DFT results

Formula, Symmetry, Case, Functional, Remark, Result
Zr4SnC2As, P-6m2, -, DFT-r2SCAN, "doubtful: the average over energy may be far from the value at the Fermi level itself, and can even change the other way", electronic density of states near the Fermi level (within about 0.2 eV) 0.284 states/eV per atom
CoPt2Ni, R-3m, "(11-20) surface, 4.0 Å film", DFT-HSE06, -, electronic density of states near the Fermi level (within about 0.2 eV) 0.268 states/eV per atom; spin polarization around the Fermi energy 36.51 %; maximum local spin moment 2.408 μB
intermetallic ZrPtAl, P63/mmc, -, DFT-r2SCAN, -, electronic density of states near the Fermi level (within about 0.2 eV) 0.591 states/eV per atom
TaSiCSn, R3m, -, DFT-PBEsol, -, electronic density of states near the Fermi level (within about 0.2 eV) 0.762 states/eV per atom; Fermi velocity averaged over the Fermi surface 3.332 10⁵ m/s
Cu2NiSn, P4/nmm, -, DFT (LDA), -, electronic density of states near the Fermi level (within about 0.2 eV) 0.443 states/eV per atom
intermetallic Ir3Zn, Imm2, "(100) facet, 4.1 Å thick", DFT-r2SCAN, -, electronic density of states near the Fermi level (within about 0.2 eV) 1.321 states/eV per atom
intermetallic MgYAu2Zn2, P-3m1, "(11-20) facet, 8.9 Å thick", DFT-PBEsol, -, electronic density of states near the Fermi level (within about 0.2 eV) 0.505 states/eV per atom
intermetallic TaAu5, C2/m, -, SCAN+rVV10, -, electronic density of states near the Fermi level (within about 0.2 eV) 0.427 states/eV per atom
intermetallic TaWCo6, Pmm2, biaxially strained by +1% in the (001) plane, DFT-HSE06, -, electronic density of states near the Fermi level (within about 0.2 eV) 0.424 states/eV per atom; spin polarization around the Fermi energy -4.43 %; maximum local spin moment 1.666 μB
strontium tantalum oxide (Sr2TaO4), I4/mmm, P = 2 GPa, HSE12, -, electronic density of states near the Fermi level (within about 0.2 eV) 0.220 states/eV per atom
intermetallic SrCaRh4Sn4, Cmmm, "under uniaxial strain of +3% in the [001] direction, other dimensions fixed", r2SCAN+rVV10, -, electronic density of states near the Fermi level (within about 0.2 eV) 0.434 states/eV per atom
tantalum nickel silicide (TaNiSi), F-43m, "(001) biaxial strain, ε_∥ = +2%, ε_⊥ = 0", DFT (LDA), -, electronic density of states near the Fermi level (within about 0.2 eV) 0.764 states/eV per atom; Fermi velocity averaged over the Fermi surface 3.724 10⁵ m/s; strain-induced change in total energy 16.17 meV per atom; average in-plane stress (tensile positive) 8.629 GPa
MnFe2Ni, P4/mmm, -, DFT-PBEsol, doubtful, "electronic density of states near the Fermi level (within about 0.2 eV) 1.081 states/eV per atom; Fermi velocity averaged over the Fermi surface 3.068 10⁵ m/s; spin polarization around the Fermi energy 8.81 %; maximum local spin moment 1.813 μB; magnetocrystalline anisotropy energy (MAE, easy axis positive) 0.107 meV per atom; MAE per unit volume (positive for easy-axis anisotropy) 1.641 MJ/m³"
Al4GaN4As, I-4m2, uniaxial [001] strain of +1.5%, r2SCAN+rVV10, -, electronic density of states near the Fermi level (within about 0.2 eV) 0.103 states/eV per atom; strain-induced change in total energy 1.210 meV per atom; σ_uniaxial (tensile > 0) 2.073 GPa
tantalum titanium carbide (TaTi5C3), P31m, -, SG4, -, electronic density of states near the Fermi level (within about 0.2 eV) 0.894 states/eV per atom
intermetallic V2Cu3Ni3, Pmmm, -, DFT-r2SCAN, -, electronic density of states near the Fermi level (within about 0.2 eV) 0.833 states/eV per atom; spin polarization around the Fermi energy 83.15 %; maximum local spin moment 1.690 μB
intermetallic Ba2Pt4InSn, P-3m1, "(10-10) facet, 8.0 Å thick", TM, doubtful, electronic density of states near the Fermi level (within about 0.2 eV) 0.393 states/eV per atom
intermetallic Sr2Pd3CuBi4, P-4m2, uniaxial [100] strain of -0.8%, TM, -, electronic density of states near the Fermi level (within about 0.2 eV) 0.458 states/eV per atom
TiTa6Nb2, P-3m1, -, mBEEF, -, electronic density of states near the Fermi level (within about 0.2 eV) 1.397 states/eV per atom
TiAg3, P63/mmc, -, HSE03, -, electronic density of states near the Fermi level (within about 0.2 eV) 0.493 states/eV per atom; spin polarization around the Fermi energy 16.90 %; maximum local spin moment 1.534 μB
Nb2InC, R3m, -, vdW-DF3-opt2, -, electronic density of states near the Fermi level (within about 0.2 eV) 0.430 states/eV per atom; Fermi velocity averaged over the Fermi surface 4.409 10⁵ m/s
intermetallic HfAgCu4, F-43m, -, DFT-PBEsol, -, electronic density of states near the Fermi level (within about 0.2 eV) 0.537 states/eV per atom; isotropic shear modulus μ (Hill approximation) 75.23 GPa; Hill Young's modulus E_H 195.7 GPa; elastic constant C11 250.6 GPa; elastic constant C12 119.7 GPa; elastic constant C44 82.55 GPa
C40 WAl2, -, -, SG4, -, electronic density of states near the Fermi level (within about 0.2 eV) 0.735 states/eV per atom
intermetallic Ti4VPd3, P4/mmm, "(110) facet, 8.1 Å thick", HSE12, -, electronic density of states near the Fermi level (within about 0.2 eV) 0.541 states/eV per atom